Simulation summary

Compound, Symmetry, Functional, Result
SiCH2Br2, C2/m, r²SCAN+rVV10, total magnetic moment 0.00 μB/formula unit
Ba3Cr2NpO9, P-3m1, r²SCAN+U, M_tot per f.u. 0.00 μ_B
ScZn3AgSe5, P3m1, r²SCAN+rVV10, magnetic moment per formula unit 0.00 μB
ZnMg3Se4, Pmn21, r2SCAN, magnetic moment per formula unit 0.00 μB